DFT results

1. PbSn2MgTe4 (No. 10): PBE0 volume of the unit cell (8 atoms) 250.5 Å³
2. FeCoPd4Si10 (C2/m): r2SCAN (remark: doubtful) unit cell volume (Z = 2) 417.6 Å³
3. stibivanite-2M (VSb2O5): r2SCAN+U unit cell volume (Z = 4) 484.5 Å³
4. AlBiLaSr2O4 (No. 129): r2SCAN cell volume (18 atoms) 322.4 Å³
5. CrNa2F5 (No. 15): PBE+U volume of the conventional unit cell (Z = 4) 443.8 Å³
6. Ag2GaAlO4 (I-4): GAM unit cell volume 225.2 Å³, number of atoms in the cell 16
7. AgAlSe2 (silver aluminum selenide) (No. 166): r2SCAN unit cell volume (hexagonal axes) 278.2 Å³, number of formula units Z 3
8. LiCdBi (F-43m): LDA conventional cell volume (Z = 4) 301.8 Å³